compound; symmetry; case; method; remark; result
tetragonal In2TeSe4; I4/m; hole transport; r²SCAN + SOC; -; "S (300 K, doping 1e+18 cm⁻³) 744 uV/K; S (300 K, doping 1e+19 cm⁻³) 546 uV/K; S (300 K, doping 1e+20 cm⁻³) 348 uV/K; S (300 K, doping 1e+21 cm⁻³) 153 uV/K"
monoclinic YBiO4; P21/c; electron carriers; r²SCAN + SOC; -; "S (300 K, doping 1e+18 cm⁻³) -389 uV/K; S (300 K, doping 1e+19 cm⁻³) -201 uV/K; S (300 K, doping 1e+20 cm⁻³) -65 uV/K; S (300 K, doping 1e+21 cm⁻³) -24 uV/K"
orthorhombic SrCa3Si2; Pmc21; hole transport; r²SCAN + SOC; The undoped crystal's own electrons and holes change the coefficient by 10 μV/K or more up to 10¹⁸ per cm³ at 600 K and up to 10¹⁹ at 900 K, and the second set's often at heavier doping and lower temperature too. Those values, of which some even have their sign reversed, hang on the gap, and on giving electrons and holes the same relaxation time. r2SCAN usually makes a gap too narrow. HSE06 gives these bands a gap of 0.81 eV; "S (300 K, doping 1e+18 cm⁻³) 517 uV/K; S (300 K, doping 1e+19 cm⁻³) 321 uV/K; S (300 K, doping 1e+20 cm⁻³) 147 uV/K; S (300 K, doping 1e+21 cm⁻³) 50 uV/K"
BaSrGeO4; P212121; holes; HSE06 + SOC; The holes are so heavy that they may hop rather than move in bands, which the calculation assumes; "S (300 K, doping 1e+18 cm⁻³) 746 uV/K; S (300 K, doping 1e+19 cm⁻³) 547 uV/K; S (300 K, doping 1e+20 cm⁻³) 350 uV/K; S (300 K, doping 1e+21 cm⁻³) 158 uV/K"
AgAlSe2; P42/m; holes; r²SCAN + SOC; -; "S (300 K, doping 1e+18 cm⁻³) 519 uV/K; S (300 K, doping 1e+19 cm⁻³) 323 uV/K; S (300 K, doping 1e+20 cm⁻³) 144 uV/K; S (300 K, doping 1e+21 cm⁻³) 40 uV/K"
tetragonal AgBiMo4O14; I4; electron carriers; HSE06 + SOC; -; "S (300 K, doping 1e+18 cm⁻³) -642 uV/K; S (300 K, doping 1e+19 cm⁻³) -444 uV/K; S (300 K, doping 1e+20 cm⁻³) -249 uV/K; S (300 K, doping 1e+21 cm⁻³) -75 uV/K"
tetragonal Sr4Bi2O; I4mm; hole transport; HSE06 + SOC; -; "S (300 K, doping 1e+18 cm⁻³) 356 uV/K; S (300 K, doping 1e+19 cm⁻³) 184 uV/K; S (300 K, doping 1e+20 cm⁻³) 79 uV/K"
ZrF4; P21/c; holes; r²SCAN + SOC; The holes are so heavy that they may hop rather than move in bands, which the calculation assumes; "S (300 K, doping 1e+18 cm⁻³) 839 uV/K; S (300 K, doping 1e+19 cm⁻³) 641 uV/K; S (300 K, doping 1e+20 cm⁻³) 442 uV/K; S (300 K, doping 1e+21 cm⁻³) 243 uV/K"